Computed values

According to DFT-PBEsol, 4H-metallic silver (Ag) (starting from the P63/mmc structure) has a wavenumber of the lowest-lying optical phonon at the Brillouin zone centre (negative if imaginary) of 52.91 cm^-1, a mean linear expansion coefficient α at 300 K of 17.03 ppm/°C, a linear thermal expansion coefficient perpendicular to the c axis at 300 K of 17.62 ppm/°C, a linear expansion coefficient α_∥c at 300 K of 15.85 ppm/°C, a mode-averaged Grüneisen parameter at T = 300 K of 2.466 and a heat capacity C_p at 300 K of 25.39 J/(mol K). In experiments on Ag (Fm-3m), the linear thermal expansion coefficient is 19 10⁻⁶/K (298 K), the linear thermal expansion coefficient is 19.5 10⁻⁶/K (273 to 373 K, mean coefficient), the Grüneisen parameter is 2.355 (derived from tabulated expansion, bulk modulus, density and specific heat) and the heat capacity is 25.2 J/(mol K) (293 K, purest). In experiments on Ag (fcc (A1), Fm-3m), the linear thermal expansion coefficient is 19.7 10⁻⁶/K (273 to 373 K).

At the DFT (LDA) level, fluorite calcium difluoride (CaF2) shows a wavenumber of the lowest-lying optical phonon at the Brillouin zone centre (negative if imaginary) of 279.1 cm^-1, a mean linear expansion coefficient α at 300 K of 15.84 ppm/°C, a mode-averaged Grüneisen parameter at T = 300 K of 1.707, a heat capacity C_p at 300 K of 66.12 J/(mol K) and a 298.15 K entropy of 64.89 J/(mol K). Experiment gives it a linear thermal expansion coefficient of 18.7 10⁻⁶/K, a Grüneisen parameter of 1.74 (from thermal expansion, bulk modulus and specific heat, thermoelastic data), a heat capacity of 16 cal/(mol K) (273 to 303 K, average over range) and a standard entropy of 68.9 J/(mol K) (fluorite, 298.15 K).

At the DFT-PBEsol level, L11 PtCu in R-3m shows a wavenumber of the lowest-lying optical phonon at the Brillouin zone centre (negative if imaginary) of 113.7 cm^-1, a mean linear expansion coefficient α at 300 K of 9.867 ppm/°C, a linear thermal expansion coefficient perpendicular to the c axis at 300 K of 7.752 ppm/°C, a linear expansion coefficient α_∥c at 300 K of 14.10 ppm/°C, a mode-averaged Grüneisen parameter at T = 300 K of 2.272 and a heat capacity C_p at 300 K of 49.28 J/(mol K).

According to PET-OMAD-S (machine-learned potential), IrO2 in P42/mnm has a wavenumber of the lowest-lying optical phonon at the Brillouin zone centre (negative if imaginary) of 170.0 cm^-1, a mean linear expansion coefficient α at 300 K of 2.449 ppm/°C, a mode-averaged Grüneisen parameter at T = 300 K of 0.758, a heat capacity C_p at 300 K of 51.90 J/(mol K) and a 298.15 K entropy of 49.50 J/(mol K). Measurements on IrO2 (P42/mnm) find a linear thermal expansion coefficient of 1.7 10⁻⁶/K (along c, 300 K), a heat capacity of 57.37 J/(mol K) (298 K) and a standard entropy of 51 J/(mol K) (tetragonal, 298 K).